Calculated properties

Within r2SCAN, YPt2Ga3 (C2/m) is found to have an avg. Bader vol. (Y) of 15.7 Å^3, an avg. Bader vol. (Pt) of 24.4 Å^3 and an avg. Bader vol. (Ga) of 14.3 Å^3. Ba2AuZn2 (C2/m) was studied in r2SCAN, where its avg. Bader vol. (Ba) equals 31.3 Å^3, its avg. Bader vol. (Au) equals 33.8 Å^3 and its avg. Bader vol. (Zn) equals 29.1 Å^3. Within r2SCAN, YIr4Ge6 (I-42m) is found to have an avg. Bader vol. (Y) of 15.0 Å^3, an avg. Bader vol. (Ir) of 20.6 Å^3 and an avg. Bader vol. (Ge) of 16.3 Å^3. RbNa2YI6 (C2) was studied in r2SCAN+rVV10, where its avg. Bader vol. (Rb) equals 28.5 Å^3, its avg. Bader vol. (Na) equals 10.5 Å^3, its avg. Bader vol. (Y) equals 16.1 Å^3 and its avg. Bader vol. (I) equals 55.7 Å^3. Cs2NaAmF6 (Fm-3m) was studied in r2SCAN, where its avg. Bader vol. (Cs) equals 33.8 Å^3, its avg. Bader vol. (Na) equals 8.1 Å^3, its avg. Bader vol. (Am) equals 17.6 Å^3 and its avg. Bader vol. (F) equals 16.6 Å^3. ScTaO4 (C2/c) was studied in r2SCAN, where its avg. Bader vol. (Sc) equals 8.4 Å^3, its avg. Bader vol. (Ta) equals 9.2 Å^3 and its avg. Bader vol. (O) equals 12.1 Å^3. VOF3 (P2_1/c) was studied in r2SCAN+rVV10, where its avg. Bader vol. (V) equals 6.5 Å^3, its avg. Bader vol. (O) equals 15.8 Å^3 and its avg. Bader vol. (F) equals 13.7 Å^3. MgTeF6 (R-3) was studied in r2SCAN, where its avg. Bader vol. (Mg) equals 4.5 Å^3, its avg. Bader vol. (Te) equals 13.0 Å^3 and its avg. Bader vol. (F) equals 16.0 Å^3. Within r2SCAN, TiMn2Pt9 (P4/mmm) is found to have an avg. Bader vol. (Ti) of 8.6 Å^3, an avg. Bader vol. (Mn) of 9.7 Å^3 and an avg. Bader vol. (Pt) of 16.9 Å^3. Within r2SCAN+rVV10, SrSb2F10 (Cc) is found to have an avg. Bader vol. (Sr) of 16.9 Å^3, an avg. Bader vol. (Sb) of 13.2 Å^3 and an avg. Bader vol. (F) of 14.6 Å^3. YNiB4 (I4/mmm) was studied in r2SCAN, where its avg. Bader vol. (Y) equals 13.2 Å^3, its avg. Bader vol. (Ni) equals 11.4 Å^3 and its avg. Bader vol. (B) equals 8.8 Å^3. Sr2ScAlO5 (Cmc2_1) was studied in r2SCAN, where its avg. Bader vol. (Sr) equals 16.0 Å^3, its avg. Bader vol. (Sc) equals 8.6 Å^3, its avg. Bader vol. (Al) equals 3.7 Å^3 and its avg. Bader vol. (O) equals 15.4 Å^3. Within r2SCAN, Mg6PdAg3 (P2_1/m) is found to have an avg. Bader vol. (Mg) of 6.9 Å^3, an avg. Bader vol. (Pd) of 39.3 Å^3 and an avg. Bader vol. (Ag) of 33.6 Å^3. Within r2SCAN, Fe2Pt (Fd-3m) is found to have an avg. Bader vol. (Fe) of 10.2 Å^3 and an avg. Bader vol. (Pt) of 18.4 Å^3. Within r2SCAN, CePd6Bi (P4/mmm) is found to have an avg. Bader vol. (Ce) of 16.6 Å^3, an avg. Bader vol. (Pd) of 17.2 Å^3 and an avg. Bader vol. (Bi) of 19.6 Å^3. Within r2SCAN, Pr2Co2Al (Immm) is found to have an avg. Bader vol. (Pr) of 22.4 Å^3, an avg. Bader vol. (Co) of 21.2 Å^3 and an avg. Bader vol. (Al) of 17.7 Å^3. C4H12AgCsN2O8S4 (C2/c) was studied in r2SCAN+rVV10, where its avg. Bader vol. (S) equals 5.6 Å^3. Within r2SCAN, V15WFe4 (P4/mmm) is found to have an avg. Bader vol. (V) of 11.8 Å^3, an avg. Bader vol. (W) of 20.2 Å^3 and an avg. Bader vol. (Fe) of 15.4 Å^3. ScZr4Rh (C2/m) was studied in r2SCAN, where its avg. Bader vol. (Sc) equals 12.6 Å^3, its avg. Bader vol. (Zr) equals 21.3 Å^3 and its avg. Bader vol. (Rh) equals 29.1 Å^3. Within r2SCAN, AcPaMoO6 (Pc) is found to have an avg. Bader vol. (Ac) of 19.2 Å^3, an avg. Bader vol. (Pa) of 16.0 Å^3, an avg. Bader vol. (Mo) of 11.3 Å^3 and an avg. Bader vol. (O) of 12.2 Å^3. Within r2SCAN, Ba6InSi2 (Immm) is found to have an avg. Bader vol. (Ba) of 37.3 Å^3, an avg. Bader vol. (In) of 69.5 Å^3 and an avg. Bader vol. (Si) of 40.3 Å^3. Within r2SCAN, Sr3Mg4Ge4 (Immm) is found to have an avg. Bader vol. (Sr) of 20.2 Å^3, an avg. Bader vol. (Mg) of 8.0 Å^3 and an avg. Bader vol. (Ge) of 43.5 Å^3. Within r2SCAN+rVV10, Tl4TeS (C2/c) is found to have an avg. Bader vol. (Tl) of 30.2 Å^3, an avg. Bader vol. (Te) of 39.6 Å^3 and an avg. Bader vol. (S) of 26.1 Å^3. Na3ZrF7 (Cm) was studied in r2SCAN, where its avg. Bader vol. (Na) equals 8.5 Å^3, its avg. Bader vol. (Zr) equals 9.7 Å^3 and its avg. Bader vol. (F) equals 15.9 Å^3. Within r2SCAN, Y4CoPd3 (Pmm2) is found to have an avg. Bader vol. (Y) of 16.5 Å^3, an avg. Bader vol. (Pd) of 28.0 Å^3 and an avg. Bader vol. (Co) of 25.0 Å^3. Sr2PdCu2 (C2/c) was studied in r2SCAN, where its avg. Bader vol. (Sr) equals 20.3 Å^3, its avg. Bader vol. (Pd) equals 29.6 Å^3 and its avg. Bader vol. (Cu) equals 22.1 Å^3. Within r2SCAN+rVV10, RbVPS5 (C2/m) is found to have an avg. Bader vol. (Rb) of 27.5 Å^3, an avg. Bader vol. (V) of 9.1 Å^3, an avg. Bader vol. (P) of 9.9 Å^3 and an avg. Bader vol. (S) of 30.1 Å^3. Rh2SiBi (Pmc2_1) was studied in r2SCAN, where its avg. Bader vol. (Rh) equals 18.4 Å^3, its avg. Bader vol. (Si) equals 12.7 Å^3 and its avg. Bader vol. (Bi) equals 21.1 Å^3. D019 Mn3Ga was studied in r2SCAN, where its avg. Bader vol. (Mn) equals 13.7 Å^3 and its avg. Bader vol. (Ga) equals 17.1 Å^3. C13H12N4O (P-1) was studied in r2SCAN+rVV10, where its avg. Bader vol. (C) equals 9.7 Å^3, its avg. Bader vol. (H) equals 6.3 Å^3, its avg. Bader vol. (O) equals 17.9 Å^3 and its avg. Bader vol. (N) equals 14.3 Å^3. Mg2Si (P4/nmm) was studied in r2SCAN, where its avg. Bader vol. (Mg) equals 7.0 Å^3 and its avg. Bader vol. (Si) equals 45.7 Å^3. Y2MgGa9 (P4/mmm) was studied in r2SCAN, where its avg. Bader vol. (Y) equals 15.3 Å^3, its avg. Bader vol. (Mg) equals 6.0 Å^3 and its avg. Bader vol. (Ga) equals 20.9 Å^3.